Simulation summary

| Formula | Symmetry | Method | Volume of the unit cell (Z = 4) [Å³] | Volume per atom [Å³] |
|---|---|---|---|---|
| CaLaAuIn | F-43m | MACE-MPA-0 (machine-learned potential) | 444.7 | 27.79 |